Calculated properties

monoclinic Sn$_{2}$ZrS$_{5}$Se [Cm] was studied in rVV10 (remark: doubtful: the gap is so narrow that the bands may be inverted), where its harmonic average of the effective mass of holes over crystal directions equals 0.524 m_e.
Within DFT (PBEsol), Mg3PCl3 [Pm-3m] (remark: doubtful) is found to have a harmonic average of the effective mass of holes over crystal directions of 0.655 m_e.
Within hybrid DFT (HSE06), AlIn3PAsSb2 [Amm2] is found to have a harmonic average of the effective mass of holes over crystal directions of 0.106 m_e and a formation energy referenced to the Amm2 phases of Al$_{4}$PAsSb$_{2}$ and In$_{4}$PAsSb$_{2}$ of 20.55 meV atom⁻¹.
cubic BeO$_{2}$ [Pa$\bar{3}$] was studied in HSE12s (remark: doubtful), where its harmonic average of the effective mass of holes over crystal directions equals 1.023 m_e.
orthorhombic ordered Mg$_{0.75}$Cd$_{0.25}$O [Cmmm] was studied in r2SCAN+rVV10 (remark: doubtful), where its harmonic average of the effective mass of holes over crystal directions equals 1.017 m_e.
trigonal FeNaO$_{6}$Cl [P312] was studied in LDA+U, where its harmonic average of the effective mass of holes over crystal directions equals 1.706 m_e and its highest spin magnetic moment among all atomic sites equals 1.935 Bohr magnetons.
monoclinic Cd$_{3}$BeTe$_{3}$S [Cm] was studied in vdW-DF3-opt2, where its harmonic average of the effective mass of holes over crystal directions equals 0.215 m_e.
MgGa2SnO6 [R3] was studied in DFT (LDA), where its harmonic average of the effective mass of holes over crystal directions equals 1.629 m_e.
Within HISS, monoclinic Cu$_{4}$LiNaK$_{2}$Se$_{4}$ [C2/m] is found to have a harmonic average of the effective mass of holes over crystal directions of 0.307 m_e, a modulus of rigidity (Hill average) of 22.38 GPa, an E$_{Hill}$ of 56.72 GPa, a maximum zone-centre phonon frequency ω$_{max}$ of the modelled cell of 230.0 1/cm, a Poisson's ratio (Voigt–Reuss–Hill average) of 0.267 and a polycrystalline P-wave velocity of 4.001 km s⁻¹.
Within r2SCAN+rVV10, monoclinic C$_{6}$H$_{4}$S$_{4}$ [P2$_{1}$/c] (at a pressure of 1.5 GPa) is found to have a harmonic average of the effective mass of holes over crystal directions of 1.723 m_e.
CsScH2P2O8 [P2_1/c, No. 14] (under uniaxial strain of +1.5% in the [100] direction) was studied in hybrid DFT (HSE06) (remark: doubtful), where its harmonic average of the effective mass of holes over crystal directions equals 3.154 m_e.
Within GLLB-SC, MgHg2Zn3Te6 [P3m1] is found to have a harmonic average of the effective mass of holes over crystal directions of 0.181 m_e.
Within rMS-RPBEl, Mg3Al2P4 [C2/c] is found to have a harmonic average of the effective mass of holes over crystal directions of 0.460 m_e.
Within DFT (PBEsol), Na2SiMoN4 [I-4] (+4.5% biaxial strain in the (001) plane, other dimensions held) (remark: doubtful) is found to have a harmonic average of the effective mass of holes over crystal directions of 1.775 m_e.
Within DFT (r2SCAN), cubic Sn$_{2}$Sc$_{2}$O$_{7}$ [Fd$\bar{3}$m] is found to have a harmonic average of the effective mass of holes over crystal directions of 0.999 m_e.
tetragonal HgBeS$_{2}$ [I$\bar{4}$2d] was studied in DFT (r2SCAN), where its harmonic average of the effective mass of holes over crystal directions equals 0.545 m_e and its total energy with respect to the P$\bar{4}$m2 structure equals -56.28 meV atom⁻¹.
Within DFT (PBEsol), monoclinic AgCNS [C2/c] (+1.5% uniaxial deformation along [100]) is found to have a harmonic average of the effective mass of holes over crystal directions of 1.068 m_e, an elastic strain energy of -0.008 meV atom⁻¹ and a tension-positive uniaxial stress of 0.033 GPa.
Li3SO4F [P-43m] was studied in DFT (PBEsol) (remark: doubtful), where its harmonic average of the effective mass of holes over crystal directions equals 4.657 m_e.
Within N12, cubic Ba$_{3}$AsCl$_{3}$ [Pm$\bar{3}$m] is found to have a harmonic average of the effective mass of holes over crystal directions of 0.352 m_e, a modulus of rigidity (Hill average) of 16.85 GPa, an E$_{Hill}$ of 42.30 GPa, an elastic modulus C$_{11}$ of 67.83 GPa and an elastic modulus C$_{12}$ of 9.27 GPa.
Within DFT (PBEsol), monoclinic HfZnNa$_{2}$SeS$_{3}$ [Cm] (remark: doubtful) is found to have a harmonic average of the effective mass of holes over crystal directions of 1.300 m_e.
Within DFT (r2SCAN), monoclinic AlY$_{4}$LaO$_{9}$ [Cm] (remark: doubtful) is found to have a harmonic average of the effective mass of holes over crystal directions of 1.951 m_e.
LiScSe2 [R-3m] was studied in DFT (PBEsol), where its harmonic average of the effective mass of holes over crystal directions equals 0.367 m_e, its modulus of rigidity (Hill average) equals 33.14 GPa, its E$_{Hill}$ equals 81.53 GPa, its elastic modulus C$_{11}$ equals 112.6 GPa and its elastic modulus C$_{12}$ equals 28.89 GPa.
Within DFT (r2SCAN), cubic MnRbFrF$_{6}$ [F$\bar{4}$3m] is found to have a harmonic average of the effective mass of holes over crystal directions of 3.685 m_e and a highest spin magnetic moment among all atomic sites of 2.574 Bohr magnetons.
tetragonal Al$_{2}$GaIn$_{2}$As$_{5}$ [I$\bar{4}$m2] was studied in optB86b-vdW, where its harmonic average of the effective mass of holes over crystal directions equals 0.092 m_e.
Within DFT (PBEsol), monoclinic Ta$_{2}$BaSb$_{2}$O$_{11}$ [Cm] (remark: doubtful) is found to have a harmonic average of the effective mass of holes over crystal directions of 5.038 m_e.
Within PBEsol+D3(BJ), 3R-Lu$_{2}$CCl$_{2}$ (at a pressure of 3 GPa) is found to have a harmonic average of the effective mass of holes over crystal directions of 0.822 m_e.
monoclinic LaBaH$_{5}$ [C2/c] was studied in mTASK, where its harmonic average of the effective mass of holes over crystal directions equals 1.019 m_e.
Within BLYP+D3(BJ), rhombohedral ordered In$_{0.2}$Al$_{0.8}$P [R3m] is found to have a harmonic average of the effective mass of holes over crystal directions of 0.379 m_e.
Ba5CaAs6 [Amm2] was studied in DFT (r2SCAN), where its harmonic average of the effective mass of holes over crystal directions equals 0.861 m_e and its formation energy referenced to the P$\bar{6}$2m phases of CaAs and BaAs equals 13.09 meV atom⁻¹.
Within rSCAN, orthorhombic ScGaIn$_{4}$As$_{6}$ [Pmm2] is found to have a harmonic average of the effective mass of holes over crystal directions of 0.255 m_e.